Computed values

LaGa<sub>2</sub> (space group Imma) by r2SCAN -> conventional cell volume 274.6 Å³, number of formula units Z 4
SrRuO<sub>3</sub> (space group Cmcm) by r2SCAN -> conventional cell volume 243.0 Å³, number of atoms in the cell 20
rhombohedral Ba<sub>2</sub>BiTaO<sub>6</sub> by HSE06 -> conventional cell volume (hexagonal axes, Z = 3) 470.3 Å³
MgHgCd<sub>2</sub>Se<sub>4</sub> (space group I-42m) by HSE06 -> conventional cell volume 454.4 Å³, number of formula units Z 2, volume per atom 28.40 Å³
In<sub>6</sub>N<sub>2</sub>P<sub>3</sub>As (space group P3m1) by PBEsol -> conventional cell volume 267.6 Å³, number of atoms in the cell 12, volume per atom 22.30 Å³
Pt<sub>5</sub>In<sub>2</sub>Al (space group Pbam) by r2SCAN -> conventional cell volume 258.9 Å³, number of formula units Z 2, volume per atom 16.18 Å³
MgLaPd2 (space group R-3m) by MACE-MPA-0 (machine-learned potential) -> conventional cell volume (hexagonal axes, Z = 3) 266.5 Å³, volume per atom 22.21 Å³
K<sub>3</sub>Mo<sub>2</sub>O<sub>7</sub>Br (space group P6<sub>3</sub>/mmc) by r2SCAN+rVV10 -> conventional cell volume (Z = 2) 470.9 Å³, volume per atom 18.11 Å³
Pb2Sn2TeSe3 (space group I4/mmm) by PET-OMat-S (machine-learned potential) -> conventional cell volume (16 atoms) 486.7 Å³
Li<sub>6</sub>PO<sub>5</sub>Br (space group F-43m) by SevenNet-0+D3(BJ) (machine-learned potential) -> conventional cell volume (52 atoms) 563.3 Å³
TaNb (space group P4/nmm) by PBEsol -> conventional cell volume 70.30 Å³, number of formula units Z 2
YCl<sub>3</sub> (space group P6<sub>3</sub>/m) by r2SCAN+rVV10 -> conventional cell volume (Z = 2) 188.1 Å³
Rb<sub>4</sub>KH<sub>5</sub> (space group R-3m) by BEEF-vdW -> conventional cell volume (hexagonal axes) 830.0 Å³, number of formula units Z 3
FeSn<sub>2</sub>V<sub>3</sub>(PO<sub>4</sub>)<sub>6</sub> (space group P1) by r2SCAN+U -> conventional cell volume (36 atoms) 463.7 Å³
CuS (space group F-43m) by rev-vdW-DF2 -> conventional cell volume (8 atoms) 139.5 Å³
Rb<sub>3</sub>Sc<sub>3</sub>PoSe<sub>5</sub> (space group Cm) by r2SCAN -> conventional cell volume (24 atoms) 698.9 Å³